{"compound": "VTa2C2", "space_group": "C2/m", "method": "DFT-r2SCAN", "intraband plasma frequency [eV]": 3.89, "rms band velocity at the Fermi level [×10⁵ m/s]": 4.23, "product of resistivity and mean free path [×10⁻¹⁶ Ω m²]": 14.6, "ω_p,min [eV]": 3.16, "highest plasma frequency ω_p in any direction [eV]": 4.46, "product of resistivity and electron mean free path along the most favourable axis [×10⁻¹⁶ Ω m²]": 11.8}
{"compound": "Pt3Pd4", "space_group": "C2/m", "method": "DFT-r2SCAN", "intraband plasma frequency [eV]": 5.21, "rms band velocity at the Fermi level [×10⁵ m/s]": 3.56, "product of resistivity and mean free path [×10⁻¹⁶ Ω m²]": 7.43, "ω_p,min [eV]": 4.29, "highest plasma frequency ω_p in any direction [eV]": 6.47, "product of resistivity and electron mean free path along the most favourable axis [×10⁻¹⁶ Ω m²]": 5.49}
{"compound": "VTeSe4", "space_group": "C2/m", "method": "r²SCAN+rVV10", "intraband plasma frequency [eV]": 1.38, "rms band velocity at the Fermi level [×10⁵ m/s]": 3.10, "product of resistivity and mean free path [×10⁻¹⁶ Ω m²]": 87.5, "ω_p,min [eV]": 0.70, "highest plasma frequency ω_p in any direction [eV]": 1.94, "product of resistivity and electron mean free path along the most favourable axis [×10⁻¹⁶ Ω m²]": 45.2}
{"compound": "Al2CuMg3Gd3", "space_group": "P-62m", "method": "DFT-r2SCAN", "intraband plasma frequency [eV]": 2.21, "rms band velocity at the Fermi level [×10⁵ m/s]": 3.26, "product of resistivity and mean free path [×10⁻¹⁶ Ω m²]": 37.7, "ω_p,min [eV]": 1.40, "highest plasma frequency ω_p in any direction [eV]": 3.28, "product of resistivity and electron mean free path along the most favourable axis [×10⁻¹⁶ Ω m²]": 18.7}
{"compound": "Cu3Zn4Ga", "space_group": "Pmma", "method": "DFT-r2SCAN", "intraband plasma frequency [eV]": 7.32, "rms band velocity at the Fermi level [×10⁵ m/s]": 11.1, "product of resistivity and mean free path [×10⁻¹⁶ Ω m²]": 10.7, "ω_p,min [eV]": 6.69, "highest plasma frequency ω_p in any direction [eV]": 8.14, "product of resistivity and electron mean free path along the most favourable axis [×10⁻¹⁶ Ω m²]": 9.31}
{"compound": "La2Ir2Zn3", "space_group": "C2/m", "method": "DFT-r2SCAN", "intraband plasma frequency [eV]": 3.34, "rms band velocity at the Fermi level [×10⁵ m/s]": 4.15, "product of resistivity and mean free path [×10⁻¹⁶ Ω m²]": 19.6, "ω_p,min [eV]": 2.72, "highest plasma frequency ω_p in any direction [eV]": 3.87, "product of resistivity and electron mean free path along the most favourable axis [×10⁻¹⁶ Ω m²]": 15.4}
{"compound": "AlBa2LiSi2", "space_group": "Ibam", "method": "DFT-r2SCAN", "intraband plasma frequency [eV]": 0.99, "rms band velocity at the Fermi level [×10⁵ m/s]": 3.60, "product of resistivity and mean free path [×10⁻¹⁶ Ω m²]": 193, "ω_p,min [eV]": 0.57, "highest plasma frequency ω_p in any direction [eV]": 1.18, "product of resistivity and electron mean free path along the most favourable axis [×10⁻¹⁶ Ω m²]": 148}
{"compound": "Y2CaP", "space_group": "R-3m", "method": "r²SCAN+rVV10", "intraband plasma frequency [eV]": 2.36, "rms band velocity at the Fermi level [×10⁵ m/s]": 3.07, "product of resistivity and mean free path [×10⁻¹⁶ Ω m²]": 28.0, "ω_p,min [eV]": 1.91, "highest plasma frequency ω_p in any direction [eV]": 2.56, "product of resistivity and electron mean free path along the most favourable axis [×10⁻¹⁶ Ω m²]": 24.2}
{"compound": "Rh4ZrHf2Si4", "space_group": "Immm", "method": "DFT-r2SCAN", "intraband plasma frequency [eV]": 3.40, "rms band velocity at the Fermi level [×10⁵ m/s]": 3.77, "product of resistivity and mean free path [×10⁻¹⁶ Ω m²]": 18.0, "ω_p,min [eV]": 2.43, "highest plasma frequency ω_p in any direction [eV]": 4.34, "product of resistivity and electron mean free path along the most favourable axis [×10⁻¹⁶ Ω m²]": 11.6}
{"compound": "PtYCsTe3", "space_group": "P2_1/m", "method": "r²SCAN+rVV10", "intraband plasma frequency [eV]": 0.32, "rms band velocity at the Fermi level [×10⁵ m/s]": 2.01, "ω_p,min [eV]": 0.11, "highest plasma frequency ω_p in any direction [eV]": 0.50, "product of resistivity and electron mean free path along the most favourable axis [×10⁻¹⁶ Ω m²]": 493}
{"compound": "Ga3PdEu", "space_group": "Cmcm", "method": "DFT-r2SCAN", "intraband plasma frequency [eV]": 3.11, "rms band velocity at the Fermi level [×10⁵ m/s]": 4.28, "product of resistivity and mean free path [×10⁻¹⁶ Ω m²]": 23.2, "ω_p,min [eV]": 2.95, "highest plasma frequency ω_p in any direction [eV]": 3.28, "product of resistivity and electron mean free path along the most favourable axis [×10⁻¹⁶ Ω m²]": 22.3}
{"compound": "YCa2Se3", "space_group": "Immm", "method": "r²SCAN+rVV10", "intraband plasma frequency [eV]": 3.72, "rms band velocity at the Fermi level [×10⁵ m/s]": 6.65, "product of resistivity and mean free path [×10⁻¹⁶ Ω m²]": 24.5, "ω_p,min [eV]": 3.46, "highest plasma frequency ω_p in any direction [eV]": 3.91, "product of resistivity and electron mean free path along the most favourable axis [×10⁻¹⁶ Ω m²]": 23.1}
{"compound": "Sc4RuPd2Sn", "space_group": "R-3m", "method": "DFT-r2SCAN", "intraband plasma frequency [eV]": 2.87, "rms band velocity at the Fermi level [×10⁵ m/s]": 4.42, "product of resistivity and mean free path [×10⁻¹⁶ Ω m²]": 28.7, "ω_p,min [eV]": 2.77, "highest plasma frequency ω_p in any direction [eV]": 2.91, "product of resistivity and electron mean free path along the most favourable axis [×10⁻¹⁶ Ω m²]": 27.5}
{"compound": "Ga3Rh2Sr", "space_group": "Cmcm", "method": "DFT-r2SCAN", "intraband plasma frequency [eV]": 3.60, "rms band velocity at the Fermi level [×10⁵ m/s]": 5.02, "product of resistivity and mean free path [×10⁻¹⁶ Ω m²]": 20.4, "ω_p,min [eV]": 3.26, "highest plasma frequency ω_p in any direction [eV]": 3.92, "product of resistivity and electron mean free path along the most favourable axis [×10⁻¹⁶ Ω m²]": 17.6}
{"compound": "GeV4Se8", "space_group": "I-4m2", "method": "DFT-r2SCAN", "intraband plasma frequency [eV]": 1.37, "rms band velocity at the Fermi level [×10⁵ m/s]": 1.96, "product of resistivity and mean free path [×10⁻¹⁶ Ω m²]": 93.5, "ω_p,min [eV]": 1.29, "highest plasma frequency ω_p in any direction [eV]": 1.40, "product of resistivity and electron mean free path along the most favourable axis [×10⁻¹⁶ Ω m²]": 77.9}
{"compound": "MgIr3B", "space_group": "R-3m", "method": "DFT-r2SCAN", "intraband plasma frequency [eV]": 3.80, "rms band velocity at the Fermi level [×10⁵ m/s]": 3.61, "product of resistivity and mean free path [×10⁻¹⁶ Ω m²]": 13.5, "ω_p,min [eV]": 3.51, "highest plasma frequency ω_p in any direction [eV]": 3.94, "product of resistivity and electron mean free path along the most favourable axis [×10⁻¹⁶ Ω m²]": 13.2}
{"compound": "GaPd2Te3", "space_group": "P-3m1", "method": "r²SCAN+rVV10", "intraband plasma frequency [eV]": 3.06, "rms band velocity at the Fermi level [×10⁵ m/s]": 5.16, "product of resistivity and mean free path [×10⁻¹⁶ Ω m²]": 29.7, "ω_p,min [eV]": 2.81, "highest plasma frequency ω_p in any direction [eV]": 3.18, "product of resistivity and electron mean free path along the most favourable axis [×10⁻¹⁶ Ω m²]": 28.6}
{"compound": "La2Ga3Al3", "space_group": "P-6m2", "method": "DFT-r2SCAN", "intraband plasma frequency [eV]": 3.41, "rms band velocity at the Fermi level [×10⁵ m/s]": 5.50, "product of resistivity and mean free path [×10⁻¹⁶ Ω m²]": 25.0, "ω_p,min [eV]": 2.65, "highest plasma frequency ω_p in any direction [eV]": 4.56, "product of resistivity and electron mean free path along the most favourable axis [×10⁻¹⁶ Ω m²]": 14.0}
{"compound": "Al2AuNiLa", "space_group": "P4/nmm", "method": "DFT-r2SCAN", "intraband plasma frequency [eV]": 4.14, "rms band velocity at the Fermi level [×10⁵ m/s]": 4.28, "product of resistivity and mean free path [×10⁻¹⁶ Ω m²]": 13.3, "ω_p,min [eV]": 3.09, "highest plasma frequency ω_p in any direction [eV]": 4.58, "product of resistivity and electron mean free path along the most favourable axis [×10⁻¹⁶ Ω m²]": 10.5}
{"compound": "IrRuLa6", "space_group": "R-3", "method": "DFT-r2SCAN", "intraband plasma frequency [eV]": 2.30, "rms band velocity at the Fermi level [×10⁵ m/s]": 2.84, "product of resistivity and mean free path [×10⁻¹⁶ Ω m²]": 28.5, "ω_p,min [eV]": 2.22, "highest plasma frequency ω_p in any direction [eV]": 2.46, "product of resistivity and electron mean free path along the most favourable axis [×10⁻¹⁶ Ω m²]": 24.9}
{"compound": "Al20Ti2Y", "space_group": "Fd-3m", "method": "DFT-r2SCAN", "intraband plasma frequency [eV]": 2.93, "rms band velocity at the Fermi level [×10⁵ m/s]": 4.49, "product of resistivity and mean free path [×10⁻¹⁶ Ω m²]": 29.1}
{"compound": "ordered VW0.5Mo0.5", "space_group": "F-43m", "method": "DFT-r2SCAN", "intraband plasma frequency [eV]": 7.25, "rms band velocity at the Fermi level [×10⁵ m/s]": 5.53, "product of resistivity and mean free path [×10⁻¹⁶ Ω m²]": 6.04}
{"compound": "Rh4HfSc2Y", "space_group": "R-3m", "method": "DFT-r2SCAN", "intraband plasma frequency [eV]": 4.75, "rms band velocity at the Fermi level [×10⁵ m/s]": 4.98, "product of resistivity and mean free path [×10⁻¹⁶ Ω m²]": 11.8, "ω_p,min [eV]": 4.63, "highest plasma frequency ω_p in any direction [eV]": 4.82, "product of resistivity and electron mean free path along the most favourable axis [×10⁻¹⁶ Ω m²]": 11.5}
{"compound": "Ca2Ni3IrP4", "space_group": "P-4m2", "method": "DFT-r2SCAN", "intraband plasma frequency [eV]": 2.94, "rms band velocity at the Fermi level [×10⁵ m/s]": 3.45, "product of resistivity and mean free path [×10⁻¹⁶ Ω m²]": 25.4, "ω_p,min [eV]": 2.88, "highest plasma frequency ω_p in any direction [eV]": 2.97, "product of resistivity and electron mean free path along the most favourable axis [×10⁻¹⁶ Ω m²]": 24.3}